Simulation summary

MgHg(SeO4)2 in C2/m / DFT (r2SCAN) / energy above the convex hull: 0.0 meV per atom / cohesive energy: 3.59 eV per atom / crystal density: 5.05 g/cm3 / heat of formation with spin-orbit effects included: -1.083 eV per atom
AgZrGe₂O₇ in C2 / DFT (r2SCAN) / energy above the convex hull: 73 meV per atom / cohesive energy: 5.27 eV per atom / crystal density: 5.16 g/cm3
SrGdAgSe₂S in Cmcm / r²SCAN+rVV10 / energy above the convex hull: 7 meV per atom / cohesive energy: 4.77 eV per atom / crystal density: 6.14 g/cm3
CuFeCr4S8 in F-43m / DFT (r2SCAN) / energy above the convex hull: 0.0 meV per atom / cohesive energy: 4.24 eV per atom / crystal density: 3.99 g/cm3
La2MnTiO6 in P21/c / r²SCAN+U / energy above the convex hull: 0.0 meV per atom / crystal density: 6.19 g/cm3
CaYAgS3 in C2/m / DFT (r2SCAN) / energy above the convex hull: 45 meV per atom / cohesive energy: 4.81 eV per atom / crystal density: 4.17 g/cm3
Bi₂MgPdO₆ in P2₁/c / DFT (r2SCAN) / energy above the convex hull: 23 meV per atom / cohesive energy: 4.13 eV per atom / crystal density: 8.63 g/cm3 / heat of formation with spin-orbit effects included: -1.297 eV per atom
Rb₂NpNb₃O₁₂ in R-3m / DFT (r2SCAN) / energy above the convex hull: 49 meV per atom / cohesive energy: 6.02 eV per atom / crystal density: 4.92 g/cm3 / heat of formation with spin-orbit effects included: -2.757 eV per atom